First-principles data

- AlZnSc (#74): r²SCAN 3d orbital population per Sc atom (occupied states) 2.0, band center ε_3d − EF of occupied Sc states -1.43 eV, 3d orbital population per Zn atom (occupied states) 9.9, band center ε_3d − EF of occupied Zn states -7.57 eV, 3p orbital population per Al atom (occupied states) 2.9, band center ε_3p − EF of occupied Al states -3.23 eV
- Ag4Sr3Sb4(001) surface (#71), outermost layer a half-occupied layer of SrSb2, subsurface Sr: r2SCAN+rVV10 surface formation energy 0.98 J m-2
- NaGaS2 (I-42d): GGA-PBEsol Debye temperature ΘD from the average sound velocity 234.8 K
- ZnBa2SbO6 (#166): r²SCAN (remark: without LO-TO splitting) maximum zone-center phonon frequency (no LO-TO splitting) 733 cm⁻¹